{"compound": "amorphous Si18.7Al9.9Ba9.5O61.8", "method": "r2SCAN+rVV10", "remark": "a learned potential made the glass; this method failed its lab check; its conductivities tend to be low", "κAF at 100 K [W/m-K]": 0.345, "κAF at 150 K [W/m-K]": 0.467, "κAF at 200 K [W/m-K]": 0.552, "κAF at 250 K [W/m-K]": 0.614, "κAF at 400 K [W/m-K]": 0.724, "κAF at 500 K [W/m-K]": 0.763}
{"compound": "amorphous La17.8Ti8.3Zr5.8Hf4.4O63.7", "method": "r2SCAN+rVV10", "remark": "a learned potential made the glass; this method failed its lab check; its conductivities tend to be low", "κAF at 100 K [W/m-K]": 0.413, "κAF at 150 K [W/m-K]": 0.563, "κAF at 200 K [W/m-K]": 0.671, "κAF at 250 K [W/m-K]": 0.747, "κAF at 400 K [W/m-K]": 0.864, "κAF at 500 K [W/m-K]": 0.900}
{"compound": "amorphous Ta63Hf37 oxide", "method": "r2SCAN+rVV10", "remark": "a learned potential made the glass; this method failed its lab check; its conductivities tend to be low", "κAF at 600 K [W/m-K]": 0.840}
{"compound": "amorphous Bi19.3W6Nb4Ta4O66.8", "method": "r2SCAN+rVV10", "remark": "a learned potential made the glass; this method failed its lab check; its conductivities tend to be low", "κAF at 100 K [W/m-K]": 0.276, "κAF at 150 K [W/m-K]": 0.362, "κAF at 200 K [W/m-K]": 0.425, "κAF at 250 K [W/m-K]": 0.471, "κAF at 400 K [W/m-K]": 0.547, "κAF at 500 K [W/m-K]": 0.571}